First-principles data

r2SCAN+rVV10 gives Rb5OBrCl2 (Immm) an enthalpy of formation of -1.81 eV per atom.
DFT-r2SCAN gives Ir₆CoMn (#123) an enthalpy of formation of -0.10 eV per atom.
DFT-r2SCAN gives Mo₂TiZrSi₂ (#99) an enthalpy of formation of -0.58 eV per atom.
DFT-r2SCAN gives Pb₄Rh₄TiHf₃Li₄ (#215) an enthalpy of formation of -0.54 eV per atom.
DFT-r2SCAN gives Ag₆Pd₃La₂ (#189) an enthalpy of formation of -0.33 eV per atom.
r2SCAN+rVV10 gives TiNb2WSe8 (Pmm2) an enthalpy of formation of -0.93 eV per atom.
DFT (LDA) predicts that Ni₂VGe (#11) (remark: doubtful: it includes the strain energy of another functional's geometry) has an enthalpy of formation of -0.27 eV per atom.
DFT-PBEsol predicts that ordered MgS₀.₂Te₀.₈ (#119) has an enthalpy of formation of -0.92 eV per atom.
r2SCAN+SOC predicts that MoHf₂Ge₂ (#127) has an enthalpy of formation of -0.67 eV per atom.
DFT-r2SCAN gives UAsTe (#139) an enthalpy of formation of -1.01 eV per atom.
DFT-r2SCAN gives Y2Ru3Ge (R-3m) an enthalpy of formation of -0.48 eV per atom.
DFT-r2SCAN gives Co₂ZrHf₂ (#127) an enthalpy of formation of -0.15 eV per atom.
DFT-r2SCAN gives Sc2FeGeSi (C2/m) an enthalpy of formation of -0.67 eV per atom.
WC gives CoMnSrP₂ (#119) (remark: doubtful: it includes the strain energy of another functional's geometry) an enthalpy of formation of -0.90 eV per atom.
DFT-r2SCAN predicts that GaIn₃As₂P₂ (#25) has an enthalpy of formation of -0.39 eV per atom.
r2SCAN+U predicts that V₃NaO₇ (#5) has an enthalpy of formation of -2.43 eV per atom.